DFT results

| crystal | symmetry | method | result |
|---|---|---|---|
| Cs2RbAg3As2 | R-3m | DFT (PBEsol) | volume of the conventional unit cell (hexagonal axes) 751.6 Å³; number of formula units Z 3 |
| YIrCu | Imma | r2SCAN+rVV10 | volume of the conventional unit cell 201.5 Å³; number of formula units Z 4 |
| WO3 | P6/mmm | DFT (PBEsol) | volume of the conventional unit cell 42.37 Å³; number of atoms in the cell 4 |
| PbSiC2 | Pmm2 | r2SCAN+rVV10 | volume of the conventional unit cell 62.68 Å³; number of formula units Z 1 |